Computed values

| Formula | Space group | System | Theory | Remark | Result | observed |
|---|---|---|---|---|---|---|
| CdGa2S4 | P-42m | - | HLE16 | - | direction-averaged optical dielectric constant 4.492; zero-frequency electronic refractive index (directional average) 2.119; refractive index difference ne − no -0.058 | CdGa2S4 (I-4): electronic permittivity 6.2 (along c, 300 K), refractive index 2.3 (single crystal, at 500 nm, in the basal plane) |
| HfTi2SiC4 | P3m1 | - | EV93 | doubtful | direction-averaged optical dielectric constant 14.91; zero-frequency electronic refractive index (directional average) 3.861 | - |
| HgCdMg₂Se₄ | Pm, no. 6 | +0.5% isotropic strain within the (100) plane | PBEsol | doubtful | direction-averaged optical dielectric constant 6.518; zero-frequency electronic refractive index (directional average) 2.553 | - |
| Cs2PbCl2At2 | I4/mmm | at 6 GPa | PBEsol | doubtful: two programs disagree under PBEsol | direction-averaged optical dielectric constant 5.247; zero-frequency electronic refractive index (directional average) 2.291 | - |
| Cd₂SrO₃ | Immm, no. 71 | in the unit cell of SrZn₂O₃ | AK13 | - | direction-averaged optical dielectric constant 4.294; zero-frequency electronic refractive index (directional average) 2.072 | - |
| Al4Se5S | P1 | - | PBEsol | - | direction-averaged optical dielectric constant 6.197; zero-frequency electronic refractive index (directional average) 2.489 | - |
| cadmium gallium selenide (CdGa₂Se₄) | P4̄2m, no. 111 | - | r2SCAN+D3(BJ) | - | direction-averaged optical dielectric constant 6.583; zero-frequency electronic refractive index (directional average) 2.566 | CdGa2Se4 (I-4): electronic permittivity 6.7 (in the basal plane) |
| K₃BAsP | Cc, no. 9 | - | r2SCAN+D3(BJ)-ATM | - | direction-averaged optical dielectric constant 4.187; zero-frequency electronic refractive index (directional average) 2.046 | - |